First-principles data

Crystal	Symmetry	Theory	Result
selenium (Se)	Cmme, #67	optB88-vdW	cell volume (8 atoms) 246.4 Å³; volume per atom 30.80 Å³
ThHf3Pd12	P-3m1, #164	GGA-PBEsol	volume of the unit cell 257.6 Å³; number of formula units Z 1; volume per atom 16.10 Å³
Sr2CaAg2	P4/mbm, #127	r²SCAN	cell volume V (10 atoms) 328.2 Å³; volume per atom 32.82 Å³
TiNi2Cu	Pmmn	PET-OMat-S (machine-learned potential)	unit cell volume 96.54 Å³; number of formula units Z 2
YbAgGe	P-62m	r²SCAN	unit cell volume (Z = 3) 185.5 Å³; volume per atom 20.61 Å³
Rb2UBr6	Fm-3m	PET-OMat-S (machine-learned potential)	unit cell volume 1421 Å³; number of formula units Z 4; volume per atom 39.46 Å³
ScCo4Sn2Ge4	I-42m, #121	PET-OMat-S (machine-learned potential)	unit cell volume 358.8 Å³; number of formula units Z 2; volume per atom 16.31 Å³
Ba2Zn2In	C2/c	GGA-PBEsol	unit-cell volume 586.3 Å³; number of atoms in the cell 20; volume per atom 29.31 Å³
antiperovskite Mn3ZnN	Pm-3m	r²SCAN	unit cell volume (5 atoms) 61.25 Å³; volume per atom 12.25 Å³
W4S7Se	P3m1, #156	GFN1-xTB (tight binding)	unit cell volume 207.1 Å³; number of atoms in the cell 12; volume per atom 17.25 Å³
KLu2NbO6	C2/m, #12	r²SCAN	volume of the conventional unit cell 536.4 Å³; number of formula units Z 4
LiCo2Ga	I4/mmm, #139	r²SCAN	unit cell volume 93.44 Å³; number of formula units Z 2
Pt2COCl4	P-1	r2SCAN+D4	unit cell volume 357.3 Å³; number of atoms in the cell 16
Ta2FeCu	P4/mmm	HSE	unit cell volume (Z = 1) 59.56 Å³
PdSi9	R-3m, #166	GGA-PBEsol	volume of the unit cell (hexagonal axes) 2341 Å³; number of atoms in the cell 120
NiCu3	Pm-3m, #221	PET-OMAD-S (machine-learned potential)	unit-cell volume (4 atoms) 44.09 Å³